r²SCAN+rVV10 gives OsTe3 (Pnnm) a bulk elastic modulus of 72 GPa.